Simulation summary

Task: estimate the r2SCAN result for CaMn3Ge2 (P63/mmc) (remark: metallic, and in good metals electrons carry most of the heat).
Answer: bulk modulus divided by modulus of rigidity 1.73, longitudinal sound velocity 4.46 km/s, shear sound velocity 2.55 km/s, average speed of sound 2.83 km/s, Debye temperature 318 K and amorphous limit of the lattice thermal conductivity 0.76 W/(m·K)

Task: estimate the MACE-MPA-0 (machine-learned potential) result for Ga$_2$MgSrZn (#119).
Answer: enthalpy of formation -0.35 eV atom⁻¹

Task: estimate the r2SCAN result for Dy3S2Cl5 (Pnma).
Answer: hole eff. mass (a direction) 0.45 m₀ and m$_h$* (∥ c) 3.5 m₀

Task: estimate the r2SCAN result for BrFSn (#62) (remark: without LO-TO splitting).
Answer: highest optical phonon frequency at Γ 315 cm^-1

Q: What does rVV10 give for Sc4WMn5 (P4/mmm) (spins ferromagnetic)?
A: The net magnetization is 0.57 Bohr magnetons per atom.

Task: estimate the r2SCAN shifted to the HSE06 gap result for Tl2SrPbO6 (R3).
Answer: computed energy difference ΔE (absorption onset minus band gap) 0.60 eV, direct absorption onset at α = 10 μm⁻¹ 2.20 eV, direct contribution to the absorption coefficient at 589 nm 9.0 per μm and ideal solar cell efficiency η (thickness L = 0.5 μm, direct absorption) 18.7 %

Task: estimate the r2SCAN result for Al$_2$BaGe$_2$La (#164).
Answer: reflectance at 450 nm 42 %, reflectance at 550 nm 44 %, reflectance at 633 nm 44 % and reflectance at 650 nm 44 %

Q: What does r2SCAN give for Fe$_2$Pt$_3$V$_4$ (#139) (remark: the magnetic order is undecided)?
A: The net magnetization is 0.49 Bohr magnetons per atom.